| Compound | Space group | System | Functional | Remark | Result | observed |
|---|---|---|---|---|---|---|
| WPd₂ | Immm, no. 71 | - | DFT-PBEsol | - | lowest optical phonon at the zone centre (negative if imaginary) 121.8 cm⁻¹; mean linear thermal expansion coefficient at 300 K 7.657 10⁻⁶/K; mean Grüneisen parameter at 300 K 2.281; heat capacity at constant pressure at 300 K 73.44 J/(mol K); entropy at 298.15 K 102.15 J/(mol K) | - |
| B1 calcium oxide (CaO) | - | - | r2SCAN, harmonic, at constant volume | - | harmonic heat capacity at 298 K by r2SCAN 41.8 J/(mol K) | heat capacity = 42 J/(mol K) (single crystal, 298 K) |
| TiAgZn | P6̄m2, no. 187 | - | PBEsol+DMFT | - | electronic heat capacity coefficient γ 6.465 mJ/(mol K²) | - |
| ScGaAl2N4 | P2/m | - | PET-OMAD-S (machine-learned potential) | - | lowest optical phonon at the zone centre (negative if imaginary) 155.4 cm⁻¹; mean linear thermal expansion coefficient at 300 K 10.63 10⁻⁶/K; mean Grüneisen parameter at 300 K 2.117; heat capacity at constant pressure at 300 K 148.80 J/(mol K); entropy at 298.15 K 117.60 J/(mol K) | - |
| amorphous Fe50Co38B12 | - | - | DFT (r2SCAN) | a learned potential made the glass | vibrational entropy at 300 K 3.26 k_B per atom; zero-point energy 43.5 meV/atom | - |
| ZrNiIrGa | I-4m2 | - | DFT (r2SCAN) | - | energy above hull 79 meV/atom; cohesive energy 5.74 eV/atom; states at Fermi level 0.40 per eV per atom; unenhanced Sommerfeld coefficient 3.76 mJ/(mol K²); density 11.39 g/cm³; formation energy with spin-orbit coupling -0.653 eV/atom | - |
| RbNF₆ | R3̄, no. 148 | - | DFT (r2SCAN) | - | vibrational entropy (50 K) 40.0 J/(mol K); vibrational entropy (100 K) 85.6 J/(mol K); vibrational entropy (200 K) 158.4 J/(mol K); vibrational entropy (298 K) 216.0 J/(mol K); vibrational entropy (600 K) 338.4 J/(mol K); vibrational entropy (1000 K) 436.0 J/(mol K) | - |
| ordered La₃AsSe₁.₅S₀.₅ | C2/m, no. 12 | - | r2SCAN+rVV10 | - | energy above hull 7 meV/atom; cohesive energy 5.75 eV/atom; states at Fermi level 0.41 per eV per atom; unenhanced Sommerfeld coefficient 5.82 mJ/(mol K²); density 6.17 g/cm³ | - |
| CuNb(PO₄)₂ | P2₁/m, no. 11 | - | DFT (r2SCAN) | - | isochoric heat capacity (50 K) 34 J/(mol K); isochoric heat capacity (100 K) 83 J/(mol K); isochoric heat capacity (200 K) 154 J/(mol K); isochoric heat capacity (298 K) 198 J/(mol K); isochoric heat capacity (600 K) 260 J/(mol K); isochoric heat capacity (1000 K) 283 J/(mol K) | - |
| Ta₂VAu₂ | I4/mmm, no. 139 | - | DFT (r2SCAN) | - | energy above hull 18 meV/atom; cohesive energy 5.63 eV/atom; states at Fermi level 0.69 per eV per atom; unenhanced Sommerfeld coefficient 8.15 mJ/(mol K²); density 16.08 g/cm³; formation energy with spin-orbit coupling -0.168 eV/atom | - |
| Pb2NbO4 | I4/mmm | - | PBEsol+DMFT | - | electronic heat capacity coefficient γ 9.191 mJ/(mol K²) | - |
| aluminum titanate (Al₂TiO₅) | Cmc2₁, no. 36 | - | DFT (r2SCAN) | - | vibrational entropy (50 K) 3.2 J/(mol K); vibrational entropy (100 K) 16.8 J/(mol K); vibrational entropy (200 K) 61.6 J/(mol K); vibrational entropy (298 K) 108.0 J/(mol K); vibrational entropy (600 K) 220.0 J/(mol K); vibrational entropy (1000 K) 315.2 J/(mol K) | Al2TiO5 (Cmcm): standard entropy = 109.7 J/(mol K) (298 K) |
| CoNiW₂P₄ | P3̄m1, no. 164 | (101̄0) face, 8.6 Å slab | PBEsol+DMFT | - | electronic heat capacity coefficient γ 10.328 mJ/(mol K²) | - |
| MnRh₂Zn | P4/mmm, no. 123 | - | DFT (r2SCAN) | - | energy above hull 15 meV/atom; cohesive energy 4.34 eV/atom; states at Fermi level 0.57 per eV per atom; unenhanced Sommerfeld coefficient 5.32 mJ/(mol K²); density 9.99 g/cm³ | - |
| Co₂HfSi₂ | I4/mmm, no. 139 | uniaxial [110] strain of +2% | PBEsol+DMFT | - | electronic heat capacity coefficient γ 9.265 mJ/(mol K²) | - |
| cristobalite-type BAsO4 | I-4 | - | r2SCAN+rVV10, harmonic | - | ratio of the lowest phonon gap's upper edge to its lower (1 if there is no gap) by r2SCAN 1.25; zero-point energy by r2SCAN 104.5 meV per atom; vibrational entropy at 298 K by r2SCAN 76.8 J/(mol K) | - |
| TiVGaC | P3̄m1, no. 164 | - | PBEsol+DMFT at 600 K with a fixed double counting | - | magnetic ions' share of the states at the poorer edge of the gap by DMFT, taken as 0 if there is no gap or a wide band sets it 0.00 %; electronic heat capacity coefficient by DMFT 4 mJ/(mol K²) | - |
| nickeline (nickel arsenide) (NiAs) | - | element: Ni | a learned potential, harmonic, on a structure that the potential relaxed and DFT didn't | - | ratio of the lowest phonon gap's upper edge to its lower (1 if there is no gap) by a learned potential 1; zero-point energy by a learned potential 32.5 meV per atom; vibrational entropy at 298 K by a learned potential 64.2 J/(mol K); mean frequency of Ni's vibrations by a learned potential 180 cm⁻¹; root-mean-square displacement of Ni along one axis at 298 K by a learned potential 0.087 Å | standard entropy = 45.38 J/(mol K) (single crystal, 298.15 K) |
| Ta₅Co | C2/m, no. 12 | (1 0 0) face, 9.6 Å slab | PBEsol+DMFT | - | electronic heat capacity coefficient γ 22.524 mJ/(mol K²) | - |
| La₂Ni₂Ge | Immm, no. 71 | - | DFT (r2SCAN) | - | energy above hull 54 meV/atom; cohesive energy 4.75 eV/atom; states at Fermi level 0.35 per eV per atom; unenhanced Sommerfeld coefficient 4.15 mJ/(mol K²); density 7.69 g/cm³ | - |
| Na₂U₂SiO₈F₂ | I4₁/amd, no. 141 | - | DFT (r2SCAN) | - | isochoric heat capacity (50 K) 70 J/(mol K); isochoric heat capacity (100 K) 156 J/(mol K); isochoric heat capacity (200 K) 246 J/(mol K); isochoric heat capacity (298 K) 290 J/(mol K); isochoric heat capacity (600 K) 344 J/(mol K); isochoric heat capacity (1000 K) 362 J/(mol K) | - |
| Ni3Ge | P63/mmc | - | PBEsol+DMFT | - | electronic heat capacity coefficient γ 6.588 mJ/(mol K²) | - |
| Fe3InGe2 | P6/mmm | - | r2SCAN, harmonic | - | ratio of the lowest phonon gap's upper edge to its lower (1 if there is no gap) by r2SCAN 1; zero-point energy by r2SCAN 34.0 meV per atom; vibrational entropy at 298 K by r2SCAN 189.0 J/(mol K) | - |
| MgNiSn | P4/nmm, no. 129 | - | DFT (r2SCAN) | - | energy above hull 49 meV/atom; cohesive energy 3.43 eV/atom; states at Fermi level 0.57 per eV per atom; unenhanced Sommerfeld coefficient 3.99 mJ/(mol K²); density 6.05 g/cm³; formation energy with spin-orbit coupling -0.225 eV/atom | - |